Calculated properties

formula	space group	theory	result
Ca2IrAuC	P4/mmm	r²SCAN	free-carrier plasma energy without interband screening 4.97 eV; minimum principal-axis bare plasma energy ħω_p,min 2.62 eV; lowest plasmon frequency 7.62 eV; interband absorption edge 0.59 eV; localised surface plasmon Q factor (−ε_1/ε_2) for 633 nm light 0.07; solar absorptance at zero transmittance 45 %
CsMoBr6	C2/c	r²SCAN+U+rVV10	minimum Mo–Br interatomic distance 2.50 Å; minimum Cs–Br interatomic distance 3.68 Å